Calculated properties

DFT (r2SCAN) gives BaSrGe [Pnma] a unit-cell volume (12 atoms) of 437.8 Å³.